{"compound": "Ba3Pd4Cu4", "space_group": "I-43m", "method": "r²SCAN", "E above hull [meV per atom]": 95, "atomization energy per atom [eV/atom]": 3.76, "electronic density of states at the Fermi level N(EF) [per eV per atom]": 0.13, "band-structure Sommerfeld coefficient γ_band [mJ/(mol K²)]": 3.3, "density [g/cc]": 7.42}
{"compound": "CaYNiO4", "space_group": "I4mm", "method": "r²SCAN+U", "E above hull [meV per atom]": 59, "electronic density of states at the Fermi level N(EF) [per eV per atom]": 0.12, "band-structure Sommerfeld coefficient γ_band [mJ/(mol K²)]": 2.03, "density [g/cc]": 5.19}
{"compound": "Ba3 Cu2 Pd7", "space_group": "R-3m, #166", "method": "r²SCAN", "E above hull [meV per atom]": 0.0, "atomization energy per atom [eV/atom]": 4.07, "electronic density of states at the Fermi level N(EF) [per eV per atom]": 0.18, "band-structure Sommerfeld coefficient γ_band [mJ/(mol K²)]": 5.2, "density [g/cc]": 8.97}
{"compound": "Bi2CuRhO6", "space_group": "P21/c", "method": "r²SCAN+U", "E above hull [meV per atom]": 85, "electronic density of states at the Fermi level N(EF) [per eV per atom]": 0.27, "band-structure Sommerfeld coefficient γ_band [mJ/(mol K²)]": 6.3, "density [g/cc]": 9.08, "formation energy E_f calculated with spin–orbit coupling (SOC) [eV/atom]": -1.010}
{"compound": "Ag1 Mg6 Pt1", "space_group": "R-3m, #166", "method": "r²SCAN", "E above hull [meV per atom]": 70, "atomization energy per atom [eV/atom]": 2.66, "electronic density of states at the Fermi level N(EF) [per eV per atom]": 0.28, "band-structure Sommerfeld coefficient γ_band [mJ/(mol K²)]": 5.28, "density [g/cc]": 5.07, "formation energy E_f calculated with spin–orbit coupling (SOC) [eV/atom]": -0.297}
{"compound": "Al1 La3 Pd3", "space_group": "Cmcm, #63", "method": "r²SCAN", "E above hull [meV per atom]": 32, "atomization energy per atom [eV/atom]": 4.76, "electronic density of states at the Fermi level N(EF) [per eV per atom]": 0.81, "band-structure Sommerfeld coefficient γ_band [mJ/(mol K²)]": 13.30, "density [g/cc]": 7.51}
{"compound": "Bi1 C2 S1 Sc4", "space_group": "P-6m2, #187", "method": "r²SCAN", "E above hull [meV per atom]": 0.0, "atomization energy per atom [eV/atom]": 5.74, "electronic density of states at the Fermi level N(EF) [per eV per atom]": 0.21, "band-structure Sommerfeld coefficient γ_band [mJ/(mol K²)]": 3.92, "density [g/cc]": 5.41, "formation energy E_f calculated with spin–orbit coupling (SOC) [eV/atom]": -1.162}
{"compound": "Te1 Y2 Zn1", "space_group": "Cmcm, #63", "method": "r²SCAN+rVV10", "E above hull [meV per atom]": 22, "atomization energy per atom [eV/atom]": 4.20, "electronic density of states at the Fermi level N(EF) [per eV per atom]": 0.63, "band-structure Sommerfeld coefficient γ_band [mJ/(mol K²)]": 6.00, "density [g/cc]": 5.86, "formation energy E_f calculated with spin–orbit coupling (SOC) [eV/atom]": -0.974}
{"compound": "TaCoRuIr", "space_group": "Pmmm", "method": "r²SCAN", "E above hull [meV per atom]": 58, "atomization energy per atom [eV/atom]": 6.90, "electronic density of states at the Fermi level N(EF) [per eV per atom]": 0.65, "band-structure Sommerfeld coefficient γ_band [mJ/(mol K²)]": 6.12, "density [g/cc]": 15.9, "formation energy E_f calculated with spin–orbit coupling (SOC) [eV/atom]": -0.378}
{"compound": "Ca1 Pd1 Sr2", "space_group": "Pnma, #62", "method": "r²SCAN", "E above hull [meV per atom]": 20, "atomization energy per atom [eV/atom]": 2.81, "electronic density of states at the Fermi level N(EF) [per eV per atom]": 0.60, "band-structure Sommerfeld coefficient γ_band [mJ/(mol K²)]": 5.64, "density [g/cc]": 3.63}
{"compound": "Ti4MoIr5", "space_group": "P4/mmm", "method": "r²SCAN", "E above hull [meV per atom]": 93, "atomization energy per atom [eV/atom]": 6.78, "electronic density of states at the Fermi level N(EF) [per eV per atom]": 0.82, "band-structure Sommerfeld coefficient γ_band [mJ/(mol K²)]": 19.3, "density [g/cc]": 13.97, "formation energy E_f calculated with spin–orbit coupling (SOC) [eV/atom]": -0.772}
{"compound": "MnSnSe3", "space_group": "P21/m", "method": "r²SCAN+rVV10", "E above hull [meV per atom]": 52, "atomization energy per atom [eV/atom]": 3.59, "electronic density of states at the Fermi level N(EF) [per eV per atom]": 0.35, "band-structure Sommerfeld coefficient γ_band [mJ/(mol K²)]": 4.05, "density [g/cc]": 5.73, "formation energy E_f calculated with spin–orbit coupling (SOC) [eV/atom]": -0.583}
{"compound": "Cu1 Ge2 Sr1", "space_group": "Cmcm, #63", "method": "r²SCAN", "E above hull [meV per atom]": 17, "atomization energy per atom [eV/atom]": 3.82, "electronic density of states at the Fermi level N(EF) [per eV per atom]": 0.32, "band-structure Sommerfeld coefficient γ_band [mJ/(mol K²)]": 3.04, "density [g/cc]": 5.96}
{"compound": "La4 P1 Pt1 Te2", "space_group": "P2/m, #10", "method": "r²SCAN+rVV10", "E above hull [meV per atom]": 56, "atomization energy per atom [eV/atom]": 5.62, "electronic density of states at the Fermi level N(EF) [per eV per atom]": 0.75, "band-structure Sommerfeld coefficient γ_band [mJ/(mol K²)]": 14.24, "density [g/cc]": 7.00, "formation energy E_f calculated with spin–orbit coupling (SOC) [eV/atom]": -1.665}
{"compound": "Au1 Co1 La2", "space_group": "R-3m, #166", "method": "r²SCAN", "E above hull [meV per atom]": 191, "atomization energy per atom [eV/atom]": 4.30, "electronic density of states at the Fermi level N(EF) [per eV per atom]": 0.41, "band-structure Sommerfeld coefficient γ_band [mJ/(mol K²)]": 3.84, "density [g/cc]": 8.42, "formation energy E_f calculated with spin–orbit coupling (SOC) [eV/atom]": -0.289}
{"compound": "Y2PdCu3Ga4", "space_group": "P-4m2", "method": "r²SCAN", "E above hull [meV per atom]": 21, "atomization energy per atom [eV/atom]": 4.11, "electronic density of states at the Fermi level N(EF) [per eV per atom]": 0.47, "band-structure Sommerfeld coefficient γ_band [mJ/(mol K²)]": 11.2, "density [g/cc]": 7.31}
{"compound": "Ag1 In2 Y1", "space_group": "P4/mmm, #123", "method": "r²SCAN", "E above hull [meV per atom]": 50, "atomization energy per atom [eV/atom]": 3.37, "electronic density of states at the Fermi level N(EF) [per eV per atom]": 0.58, "band-structure Sommerfeld coefficient γ_band [mJ/(mol K²)]": 5.48, "density [g/cc]": 7.66}
{"compound": "Nb1 Te4 Ti1", "space_group": "C2/m, #12", "method": "r²SCAN+rVV10", "E above hull [meV per atom]": 27, "atomization energy per atom [eV/atom]": 4.28, "electronic density of states at the Fermi level N(EF) [per eV per atom]": 0.57, "band-structure Sommerfeld coefficient γ_band [mJ/(mol K²)]": 8.10, "density [g/cc]": 6.61, "formation energy E_f calculated with spin–orbit coupling (SOC) [eV/atom]": -0.657}
{"compound": "Hf2 P1 Se1", "space_group": "R3m, #160", "method": "r²SCAN", "E above hull [meV per atom]": 107, "atomization energy per atom [eV/atom]": 5.95, "electronic density of states at the Fermi level N(EF) [per eV per atom]": 0.56, "band-structure Sommerfeld coefficient γ_band [mJ/(mol K²)]": 5.24, "density [g/cc]": 10.28, "formation energy E_f calculated with spin–orbit coupling (SOC) [eV/atom]": -1.282}
{"compound": "Au6 In1 Mg1", "space_group": "Amm2, #38", "method": "r²SCAN", "E above hull [meV per atom]": 16, "atomization energy per atom [eV/atom]": 3.34, "electronic density of states at the Fermi level N(EF) [per eV per atom]": 0.30, "band-structure Sommerfeld coefficient γ_band [mJ/(mol K²)]": 5.60, "density [g/cc]": 15.37, "formation energy E_f calculated with spin–orbit coupling (SOC) [eV/atom]": -0.266}
{"compound": "iridium monoboride (IrB)", "space_group": "P6_3/mmc, #194", "method": "r²SCAN", "E above hull [meV per atom]": 36, "atomization energy per atom [eV/atom]": 6.88, "electronic density of states at the Fermi level N(EF) [per eV per atom]": 0.14, "band-structure Sommerfeld coefficient γ_band [mJ/(mol K²)]": 0.64, "density [g/cc]": 16.19, "formation energy E_f calculated with spin–orbit coupling (SOC) [eV/atom]": -0.197}
{"compound": "Bi1 C4 Ti6", "space_group": "Cmcm, #63", "method": "r²SCAN", "E above hull [meV per atom]": 62, "atomization energy per atom [eV/atom]": 6.32, "electronic density of states at the Fermi level N(EF) [per eV per atom]": 0.31, "band-structure Sommerfeld coefficient γ_band [mJ/(mol K²)]": 7.9, "density [g/cc]": 6.44, "formation energy E_f calculated with spin–orbit coupling (SOC) [eV/atom]": -0.778}
{"compound": "Ag2 Mg6 Ni1", "space_group": "P-62m, #189", "method": "r²SCAN", "E above hull [meV per atom]": 35, "atomization energy per atom [eV/atom]": 2.41, "electronic density of states at the Fermi level N(EF) [per eV per atom]": 0.39, "band-structure Sommerfeld coefficient γ_band [mJ/(mol K²)]": 8.37, "density [g/cc]": 4.18}
{"compound": "Ca1 Ga3 Rh2", "space_group": "P6/mmm, #191", "method": "r²SCAN", "E above hull [meV per atom]": 6, "atomization energy per atom [eV/atom]": 4.30, "electronic density of states at the Fermi level N(EF) [per eV per atom]": 0.58, "band-structure Sommerfeld coefficient γ_band [mJ/(mol K²)]": 8.22, "density [g/cc]": 7.33}
{"compound": "Ca1 P2 Pd3", "space_group": "C2/m, #12", "method": "r²SCAN", "E above hull [meV per atom]": 12, "atomization energy per atom [eV/atom]": 4.38, "electronic density of states at the Fermi level N(EF) [per eV per atom]": 0.38, "band-structure Sommerfeld coefficient γ_band [mJ/(mol K²)]": 5.40, "density [g/cc]": 7.04}
{"compound": "Ag3 Br2 F6 Ga1", "space_group": "C2/m, #12", "method": "r²SCAN", "E above hull [meV per atom]": 54, "atomization energy per atom [eV/atom]": 3.15, "electronic density of states at the Fermi level N(EF) [per eV per atom]": 0.33, "band-structure Sommerfeld coefficient γ_band [mJ/(mol K²)]": 9.5, "density [g/cc]": 5.63}
{"compound": "Pd5 Pt6 Ti1", "space_group": "Immm, #71", "method": "r²SCAN", "E above hull [meV per atom]": 4, "atomization energy per atom [eV/atom]": 5.28, "electronic density of states at the Fermi level N(EF) [per eV per atom]": 1.18, "band-structure Sommerfeld coefficient γ_band [mJ/(mol K²)]": 33.5, "density [g/cc]": 16.12, "formation energy E_f calculated with spin–orbit coupling (SOC) [eV/atom]": -0.338}
{"compound": "YGa2Al", "space_group": "Pnma", "method": "r²SCAN", "E above hull [meV per atom]": 5, "atomization energy per atom [eV/atom]": 3.92, "electronic density of states at the Fermi level N(EF) [per eV per atom]": 0.18, "band-structure Sommerfeld coefficient γ_band [mJ/(mol K²)]": 1.72, "density [g/cc]": 5.40}
{"compound": "C2 In1 Nb4 Se1", "space_group": "P-6m2, #187", "method": "r²SCAN", "E above hull [meV per atom]": 43, "atomization energy per atom [eV/atom]": 6.37, "electronic density of states at the Fermi level N(EF) [per eV per atom]": 0.37, "band-structure Sommerfeld coefficient γ_band [mJ/(mol K²)]": 7.04, "density [g/cc]": 8.00}
{"compound": "Y2Ag2In3", "space_group": "C2/m", "method": "r²SCAN", "E above hull [meV per atom]": 72, "atomization energy per atom [eV/atom]": 3.45, "electronic density of states at the Fermi level N(EF) [per eV per atom]": 0.39, "band-structure Sommerfeld coefficient γ_band [mJ/(mol K²)]": 6.44, "density [g/cc]": 7.47}
{"compound": "C3 Hf4 N1", "space_group": "R-3m, #166", "method": "r²SCAN", "E above hull [meV per atom]": 8, "atomization energy per atom [eV/atom]": 7.98, "electronic density of states at the Fermi level N(EF) [per eV per atom]": 0.14, "band-structure Sommerfeld coefficient γ_band [mJ/(mol K²)]": 2.64, "density [g/cc]": 12.89, "formation energy E_f calculated with spin–orbit coupling (SOC) [eV/atom]": -1.339}
{"compound": "Mn1 Nb1 Te5", "space_group": "Cmcm, #63", "method": "r²SCAN+rVV10", "E above hull [meV per atom]": 30, "atomization energy per atom [eV/atom]": 3.66, "electronic density of states at the Fermi level N(EF) [per eV per atom]": 0.22, "band-structure Sommerfeld coefficient γ_band [mJ/(mol K²)]": 3.64, "density [g/cc]": 6.68, "formation energy E_f calculated with spin–orbit coupling (SOC) [eV/atom]": -0.405}